DFT results

We ran r²SCAN on the 99Ru Mössbauer effect in monoclinic La₈RuPd₂ (space group C2/m, monoclinic) and found that its isomer shift against Ru metal (Ru) is 0.38 mm/s.
We ran r²SCAN on the 99Ru Mössbauer effect in cubic ScNiRuIn (space group F4̄3m, cubic) and found that its isomer shift against Ru metal (Ru) is -0.48 mm/s and its quadrupole coupling (Ru) is 0.00 mm/s.
When the 99Ru Mössbauer effect in tetragonal Sc₆NiRu (space group I4/mmm, tetragonal) is calculated with r²SCAN, the isomer shift against Ru metal (Ru) is 0.11 mm/s, the quadrupole coupling (Ru) is -0.17 mm/s, the field gradient Vzz (Ru) is -2.20 ×10²¹ V/m² and the field gradient's asymmetry (Ru) is 0.00.
We ran r²SCAN on the 99Ru Mössbauer effect in tetragonal RuIn₂ (space group P4/mmm, tetragonal) and found that its isomer shift against Ru metal (Ru) is -0.65 mm/s, its quadrupole coupling (Ru) is -0.40 mm/s, its field gradient Vzz (Ru) is -5.21 ×10²¹ V/m² and its field gradient's asymmetry (Ru) is 0.00.
We ran r²SCAN on the 99Ru Mössbauer effect in filled skutterudite CeRu₄Sb₁₂ and found that its isomer shift against Ru metal (Ru) is -0.51 mm/s, its quadrupole coupling (Ru) is 0.44 mm/s, its field gradient Vzz (Ru) is 5.72 ×10²¹ V/m² and its field gradient's asymmetry (Ru) is 0.00.
We ran r²SCAN on the 99Ru Mössbauer effect in tetragonal Y₂RuPt₃Al₄ (space group P4̄m2, tetragonal) and found that its isomer shift against Ru metal (Ru) is -0.32 mm/s, its quadrupole coupling (Ru) is 0.61 mm/s, its field gradient Vzz (Ru) is 7.83 ×10²¹ V/m² and its field gradient's asymmetry (Ru) is 0.00.
When the 99Ru Mössbauer effect in rhombohedral Sc₄RuCu₂Al (space group R3̄m, rhombohedral) is calculated with r²SCAN, the isomer shift against Ru metal (Ru) is 0.22 mm/s, the quadrupole coupling (Ru) is 0.18 mm/s, the field gradient Vzz (Ru) is 2.34 ×10²¹ V/m² and the field gradient's asymmetry (Ru) is 0.00.
We ran r²SCAN on the 99Ru Mössbauer effect in tetragonal Ru₂MnGe (space group P4/mmm, tetragonal) and found that its isomer shift against Ru metal (Ru) is -0.43 mm/s, its quadrupole coupling (Ru) is 0.19 mm/s, its field gradient Vzz (Ru) is 2.42 ×10²¹ V/m² and its field gradient's asymmetry (Ru) is 0.43.
We ran r²SCAN on the 99Ru Mössbauer effect in monoclinic RuO(SO₄) (space group C2/c, monoclinic) and found that its isomer shift against Ru metal (Ru) is -0.41 mm/s, its quadrupole coupling (Ru) is 0.45 mm/s, its field gradient Vzz (Ru) is 5.84 ×10²¹ V/m² and its field gradient's asymmetry (Ru) is 0.97.
When the 99Ru Mössbauer effect in cubic Sr₂RuTaO₆ (space group Fm3̄m, cubic) is calculated with r²SCAN, the isomer shift against Ru metal (Ru) is -0.53 mm/s and the quadrupole coupling (Ru) is 0.00 mm/s.
When the 99Ru Mössbauer spectrum of Ru4ZnSi3 (space group P4/mmm) is calculated with r²SCAN, the isomer shift against Ru metal (Ru) is -0.47 mm/s, the quadrupole coupling (Ru) is -0.12 mm/s, the field gradient Vzz (Ru) is -1.50 ×10²¹ V/m² and the field gradient's asymmetry (Ru) is 0.39.
When the 99Ru Mössbauer effect in trigonal BaAlRuO₆ (space group P312, trigonal) is calculated with r²SCAN, the isomer shift against Ru metal (Ru) is 0.55 mm/s, the quadrupole coupling (Ru) is -1.62 mm/s, the field gradient Vzz (Ru) is -20.9 ×10²¹ V/m² and the field gradient's asymmetry (Ru) is 0.03.